compound & symmetry & theory & cell volume V [Å³] & number of atoms in the cell & volume per atom [Å³] \\
\hline
Al$_{5}$PSb$_{4}$ & Imm2 & PET-MAD-S 1.6 (machine-learned potential) & 549.6 & 20 & 27.48 \\